Calculated properties

formula	symmetry	method	result
PdTb2BaO5	P4/mbm	DFT (r2SCAN)	hole Fröhlich parameter αh 4.56; binding energy of the hole polaron 244 meV; effective LO phonon energy ħω_LO 50 meV
ordered AlAs0.5P0.5	I-42d	DFT (r2SCAN)	hole Fröhlich parameter αh 0.374; binding energy of the hole polaron 21 meV; hole polaron effective mass 0.63 m0; effective LO phonon energy ħω_LO 56 meV
SrHf(PO4)2	C2/c	DFT (r2SCAN)	hole Fröhlich parameter αh 10.1; effective LO phonon energy ħω_LO 60 meV
MgMoN2	P63/mmc	DFT (r2SCAN)	hole Fröhlich parameter αh 0.288; binding energy of the hole polaron 20 meV; hole polaron effective mass 0.45 m0
Sc5RbTe8	C2/m	r²SCAN+rVV10 and r²SCAN	hole Fröhlich parameter αh 0.803; binding energy of the hole polaron 17 meV; hole polaron effective mass 0.31 m0; effective LO phonon energy ħω_LO 22 meV
PtMgBi2O6	P2_1/c	DFT (r2SCAN)	hole Fröhlich parameter αh 2.66; binding energy of the hole polaron 132 meV; hole polaron effective mass 2.7 m0; effective LO phonon energy ħω_LO 48 meV
Pt2SnO6	C2/m	r²SCAN+rVV10 and r²SCAN	hole Fröhlich parameter αh 2.15; binding energy of the hole polaron 106 meV; hole polaron effective mass 4.6 m0; effective LO phonon energy ħω_LO 52 meV
zircon-type HfSiO4	-	DFT (r2SCAN)	hole Fröhlich parameter αh 4.22; binding energy of the hole polaron 346 meV; effective LO phonon energy ħω_LO 77 meV
As2TeSe2	R3m	r²SCAN+rVV10 and r²SCAN	hole Fröhlich parameter αh 0.493; binding energy of the hole polaron 9.3 meV; hole polaron effective mass 0.32 m0; effective LO phonon energy ħω_LO 19 meV
Te	R-3	r²SCAN+rVV10 and r²SCAN	hole Fröhlich parameter αh 0.190; binding energy of the hole polaron 2.9 meV; hole polaron effective mass 0.21 m0; effective LO phonon energy ħω_LO 15 meV
Mo2WSe2S4	P3m1	r²SCAN+rVV10 and r²SCAN	hole Fröhlich parameter αh 0.019; binding energy of the hole polaron 0.74 meV; hole polaron effective mass 0.90 m0
KMoO6I	P2_1/c	DFT (r2SCAN)	hole Fröhlich parameter αh 6.90; effective LO phonon energy ħω_LO 48 meV